Computed values

compound, space group, theory, cell volume (Z = 2) [Å³]
MgZn₂STe₂, Imm2, DFT (LDA), 312.0